{"formula": "trigonal tellurium (Te)", "sg": "P3121", "case": "substitutional arsenic, substituted fraction x = 1/27", "xc": "PBE", "remark": "doubtful: the k-mesh, or the interpolation on it, may be too coarse", "substitution energy [eV]": 0.4}
{"formula": "PbWO4", "sg": "I41/amd", "xc": "r²SCAN", "volumetric mass density [g/cm^3]": 7.24, "energy above the convex hull of competing phases [meV/atom]": 53, "cohesion energy [eV/atom]": 5.70, "measured": "PbWO4 (I41/a): density = 8.46 g/cm³ (given as specific gravity)"}
{"formula": "Ti4CN3", "sg": "Pmmm", "xc": "r2SCAN+rVV10", "remark": "doubtful: it includes the strain energy of another functional's geometry", "formation energy from the elements [eV/atom]": -1.8}
{"formula": "Ni5O8", "sg": "C2/c", "xc": "r2SCAN+U", "formation energy from the elements [eV/atom]": -0.9}
{"formula": "rhombohedral nickel trifluoride (NiF3)", "sg": "R-3", "case": "transition: Curie", "xc": "r2SCAN linear response, Monte Carlo", "Curie temperature from linear-response exchange parameters [K]": 106}
{"formula": "Al3P2As", "sg": "P3m1", "xc": "GFN1-xTB (tight binding)", "wavenumber of the lowest-lying optical phonon at the Brillouin zone centre (negative if imaginary) [1/cm]": 60.49}
{"formula": "NiPd", "sg": "P-6m2", "xc": "MACE-MPA-0 (machine-learned potential)", "formation energy from the elements [eV/atom]": 0.1}
{"formula": "cubic BAs", "sg": "F-43m", "case": "-1.5% biaxial strain in the (001) plane", "xc": "GFN1-xTB (tight binding)", "computed band-gap energy [eV]": 1.1, "measured": "unstrained BAs (zincblende, F-43m): band gap = 1.82 eV"}
{"formula": "zinc-blende CdS", "sg": "F-43m", "case": "+1% biaxial strain in the (111) plane", "xc": "r²SCAN", "computed lowest direct bandgap [eV]": 1.485, "measured": "unstrained CdS (sphalerite, F-43m): band gap = 2.42 eV (298 K)"}
{"formula": "ScHf3Ni2Si4", "sg": "Cm", "xc": "r²SCAN", "volumetric mass density [g/cm^3]": 8.65, "cohesion energy [eV/atom]": 6.02, "total density of states (TDOS) at EF [per eV per atom]": 0.328}
{"formula": "orthorhombic Ba3MoO7Zn", "sg": "Cmcm", "xc": "r2SCAN with independent particles and HSE06's gap, where absorption reaches 1 per μm", "optical absorption edge taken at α = 1 μm⁻¹ [eV]": 3.44}
{"formula": "tetragonal Be2IrLaRu", "sg": "I-4m2", "xc": "r²SCAN", "volumetric mass density [g/cm^3]": 8.97, "energy above the convex hull of competing phases [meV/atom]": 116, "cohesion energy [eV/atom]": 5.45, "total density of states (TDOS) at EF [per eV per atom]": 0.25}
{"formula": "Bi(TeO3)F", "sg": "P21/c", "xc": "r2SCAN+D4", "volumetric mass density [g/cm^3]": 7.25, "energy above the convex hull of competing phases [meV/atom]": 16}
{"formula": "monoclinic ordered MoTe0.5S1.5", "sg": "Cm", "xc": "PET-OMat-S+D3(BJ) (machine-learned potential)", "mean atomic volume [A^3/atom]": 19}
{"formula": "WSe2 grown at 650 °C (anion share 0.3) with Ti at a doping level of 10^18.5 cm⁻³", "xc": "VASP (PBEsol)", "acceptor transition level relative to the VBM [eV]": 0.195, "log₁₀ of the solubility C_sol in cm⁻³": 18.79, "chemical-potential supersaturation [eV]": -0.0850}
{"formula": "trigonal Al2Ni2Si", "sg": "P3m1", "xc": "r²SCAN", "volumetric mass density [g/cm^3]": 5.13, "energy above the convex hull of competing phases [meV/atom]": -12, "cohesion energy [eV/atom]": 4.83, "total density of states (TDOS) at EF [per eV per atom]": 0.19}